| Crystal | Symmetry | Functional | Result |
|---|---|---|---|
| Fe3CoBe16Si4 | P-43m | DFT (r2SCAN) | unit cell volume 197.5 Å³; number of formula units Z 1; volume per atom 8.230 Å³ |
| K2WO4 | C2/m | DFT (r2SCAN) | unit-cell volume (Z = 4) 513.1 Å³ |
| Sr2CuGe3 | Fmmm, No. 69 | DFT (r2SCAN) | conventional cell volume 1146 Å³; number of atoms in the cell 48 |
| Zn2GeO4 | I-42d | HSEsol | volume of the unit cell 331.0 Å³; number of atoms in the cell 28; volume per atom 11.82 Å³ |
| Sr8Ca3 | C2/m, No. 12 | DFT (r2SCAN) | conventional cell volume 1162 Å³; number of formula units Z 2 |
| TiCo3Ni5 | Imm2, No. 44 | SevenNet-l3i5 (machine-learned potential) | unit cell volume (Z = 2) 201.9 Å³ |
| CuIn4MnSe8 | R3m, No. 160 | PET-OMat-S (machine-learned potential) | volume of the conventional unit cell (hexagonal axes, Z = 3) 1064 Å³ |
| hexagonal palladium silicide | - | PBE+D3 | unit cell volume (9 atoms) 125.0 Å³ |
| Y8CS3 | R-3m | r2SCAN+rVV10 | cell volume (hexagonal axes, Z = 3) 907.6 Å³ |
| BeCu2Br3Cl | Cm, No. 8 | DFT (PBEsol) | volume of the conventional unit cell 308.5 Å³; number of atoms in the cell 14 |
| RbNa2CuS2 | I4/mmm, No. 139 | optB86b-vdW | unit cell volume (Z = 2) 322.9 Å³ |
| Sr2HfTiO6 | Fm-3m, No. 225 | DFT (PBE) | volume of the conventional unit cell 530.3 Å³; number of formula units Z 4 |